[r²SCAN+rVV10] BaLaAgTe2Se [Cmcm, #63]: C11 = 76.4 GPa, C12 = 30.6 GPa, C13 = 23.4 GPa, C22 = 60.7 GPa, C23 = 28.4 GPa, C33 = 81.2 GPa
[r2SCAN] YRuGe2 [P21/m]: C46 = -3.1 GPa
[r²SCAN+rVV10] MnGaAlSe4 [I-4, #82]: C16 = 2.0 GPa
[r2SCAN] CuPdTe4 [P2/m, #10]: C44 = 25.5 GPa, C55 = 27.4 GPa, C66 = 32.8 GPa, C15 = 13.5 GPa, C25 = 12.7 GPa, C35 = -0.2 GPa
[r2SCAN] Zr5TaC6 [C2/m, #12]: C11 = 498 GPa, C12 = 120 GPa, C13 = 126 GPa, C22 = 499 GPa, C23 = 127 GPa, C33 = 493 GPa
[r2SCAN] ScPd2Au [Pmmn, #59]: C44 = 50.5 GPa, C55 = 32.6 GPa, C66 = 38.6 GPa
[r2SCAN] Ba2Mg12Al5 [R-3m, #166]: C11 = 77.2 GPa, C12 = 20.5 GPa, C13 = 18.0 GPa, C33 = 90.3 GPa, C44 = 31.7 GPa, C14 = -0.9 GPa
[r²SCAN+rVV10 and r²SCAN] MgZnTe2 [Pmn21]: C44 = 24.5 GPa, C55 = 24.1 GPa, C66 = 10.8 GPa
[r2SCAN] Ti4Mn2Ga5 [P2/m, #10]: C55 = 62.3 GPa, C66 = 52.4 GPa, C15 = -15.0 GPa, C25 = 9.5 GPa
[r²SCAN+U] CuFeCr2O7 [P1, #1]: C24 = 23.0 GPa, C25 = -6.4 GPa, C26 = 15.3 GPa, C34 = 16.3 GPa, C35 = -7.5 GPa, C36 = 1.0 GPa
[r2SCAN] Ba4Ag3Zn [Pmm2, #25]: C44 = 11.3 GPa, C55 = 11.1 GPa, C66 = 9.9 GPa
[r²SCAN+rVV10] Ba2ScCl7 [P21, #4]: C46 = 1.2 GPa
[r2SCAN] ScGaGe [Cmmm]: C11 = 154 GPa, C12 = 58.2 GPa, C13 = 62.1 GPa, C22 = 112 GPa, C23 = 53.6 GPa, C33 = 164 GPa
[r²SCAN+rVV10] C15H12BrNO [P21, #4]: C44 = 11.6 GPa, C55 = 5.5 GPa, C66 = 3.1 GPa, C15 = -0.9 GPa, C25 = -1.4 GPa, C35 = -0.6 GPa
[r2SCAN] La2Pd3Al2 [Cmcm, #63]: C44 = 12.2 GPa, C55 = 55.2 GPa, C66 = 3.6 GPa
[r²SCAN+U+rVV10] KTiCl3 [P1, #1]: C44 = 7.4 GPa, C55 = 8.6 GPa, C66 = 9.0 GPa, C14 = -0.1 GPa, C15 = -0.1 GPa, C16 = 0.0 GPa